{"compound": "HgS", "space_group": "P3m1", "method": "HSE06 hybrid DFT", "calculated band gap [eV]": 0.41, "observed": "HgS (cinnabar (alpha), P3121): band gap 2.1 eV (direct)"}
{"compound": "Fe2P-type Pt₂Ge", "space_group": "P6̄2m, no. 189", "method": "LAK", "calculated band gap [eV]": 0.00}
{"compound": "hydrochlorothiazide form I (C₇H₈ClN₃O₄S₂)", "method": "HSE06 hybrid DFT", "calculated band gap [eV]": 4.27}
{"compound": "NbCs₃F₈", "space_group": "P6₃mc, no. 186", "method": "HSE06 hybrid DFT", "calculated band gap [eV]": 5.21}
{"compound": "Ac2Mo2O7", "space_group": "I41/a", "method": "r2SCAN+U", "calculated band gap [eV]": 0.81}
{"compound": "SbAs₃Te₆", "space_group": "P2₁/m, no. 11", "method": "HSE06 hybrid DFT", "calculated band gap [eV]": 0.67}
{"compound": "InHg₂Y₂", "space_group": "P4/mbm, no. 127", "system": "-4.5% biaxial strain in the (100) plane", "method": "HSE06 hybrid DFT", "calculated band gap [eV]": 0.00}
{"compound": "AgCuCdSnSe4", "space_group": "I-4", "method": "r2SCAN meta-GGA", "calculated band gap [eV]": 0.00}